Simulation summary

compound; symmetry; case; functional; remark; result
InGaZnO4; P2/m; Si_Ga–F_i center, ordered alloy; HSE06 hybrid DFT; "Si_Ga–F_i(0) can rearrange into a lower defect; Si_Ga–F_i can rearrange into a lower defect; F_i can rearrange into a lower defect"; complex binding energy (Si_Ga[+] + F_i[-] ⇌ (Si_Ga-F_i)[0], positive means attraction) 0.36 eV
α-GaN; -; B_Ga–V_N center; HSE06 hybrid DFT; -; "complex binding energy (B_Ga[0] + V_N[3+] ⇌ (B_Ga-V_N)[3+], positive means attraction) 1.58 eV; complex binding energy (B_Ga[0] + V_N[+] ⇌ (B_Ga-V_N)[+], positive means attraction) 0.95 eV"
4H-SiC; P63mc; vanadium (V, which isn't a vacancy) on Si's site next to interstitial C; HSE06 hybrid DFT; -; "complex binding energy (p-type limit, E_F = E_v, positive means attraction) 0.94 eV; complex binding energy (E_F = E_v + E_g/2, positive means attraction) 2.17 eV; complex binding energy (n-type limit, E_F = E_c, positive means attraction) 1.16 eV; complex binding energy (neutral defects, positive means attraction) 2.17 eV"
β-Ga2O3; C2/m; C on O's site next to Cl on O's site; PBE0; "C_O–Cl_O(+5) may not be converged; the host may rearrange around C_O–Cl_O(+5)"; complex binding energy (C_O[4+] + Cl_O[+] ⇌ (C_O-Cl_O)[5+], positive means attraction) -1.06 eV
baddeleyite-type HfO2; -; Si_Hf–Ti_Hf center; HSE06 hybrid DFT; "Si_Hf–Ti_Hf(-4) may not be converged; some electrons of Si_Hf(-2) may be the host's own"; complex binding energy (Si_Hf[2-] + Ti_Hf[2-] ⇌ (Si_Hf-Ti_Hf)[4-], positive means attraction) -0.36 eV
corundum (Al2O3); -; Ge_Al–Ti_Al center; HSE06 hybrid DFT; some electrons of Ge_Al(-3) may be the host's own; complex binding energy (Ge_Al[3-] + Ti_Al[-] ⇌ (Ge_Al-Ti_Al)[4-], positive means attraction) -0.44 eV
cubic In2O3; -; Sn_In–Zr_In center; r2SCAN meta-GGA; -; complex binding energy (Sn_In[+] + Zr_In[+] ⇌ (Sn_In-Zr_In)[2+], positive means attraction) -0.32 eV
β-Si3N4; -; C_Si–O_i center; PBE0; "some electrons of C_Si–O_i(-6) may be the host's own; C_Si–O_i(-6) may not be converged; C_Si–O_i can rearrange into a lower defect; C_Si(-4) can rearrange into a lower defect; some electrons of C_Si(-4) may be the host's own; C_Si(-4) may not be converged; the host may rearrange around O_i(-2)"; complex binding energy (C_Si[4-] + O_i[2-] ⇌ (C_Si-O_i)[6-], positive means attraction) -1.64 eV
zinc-blende GaAs; F-43m; In_Ga–V_As center; HSE06 hybrid DFT; v_As can rearrange into a lower defect; "complex binding energy (p-type limit, E_F = E_v, positive means attraction) 0.48 eV; complex binding energy (E_F = E_v + E_g/2, positive means attraction) 0.62 eV; complex binding energy (n-type limit, E_F = E_c, positive means attraction) 0.55 eV; complex binding energy (neutral defects, positive means attraction) 0.73 eV"
HfZrO4; Pc; F_O–La_Hf center, ordered alloy; HSE06 hybrid DFT; -; "complex binding energy (E_F = E_v + E_g/2, positive means attraction) 0.34 eV; complex binding energy (n-type limit, E_F = E_c, positive means attraction) 0.40 eV; complex binding energy (neutral defects, positive means attraction) 4.86 eV"
C-type Y2O3; -; F_O–Ge_Y center; HSE06 hybrid DFT; -; "complex binding energy (F_O[+] + Ge_Y[+] ⇌ (F_O-Ge_Y)[2+], positive means attraction) 0.26 eV; complex binding energy (F_O[+] + Ge_Y[-] ⇌ (F_O-Ge_Y)[0], positive means attraction) 1.00 eV; complex binding energy (F_O[0] + Ge_Y[-] ⇌ (F_O-Ge_Y)[-], positive means attraction) 1.36 eV; complex binding energy (F_O[-] + Ge_Y[-] ⇌ (F_O-Ge_Y)[2-], positive means attraction) 1.44 eV"
zinc-blende AlAs; F-43m; O_As–O_As center; HSE06 hybrid DFT; -; complex binding energy (p-type limit, E_F = E_v, positive means attraction) 0.06 eV